First-principles data

With DFT-r2SCAN, we obtain for Eu2Ge [Pnma, no. 62] a C44 of 19.7 GPa, a C55 of 19.9 GPa and a C66 of 28.3 GPa.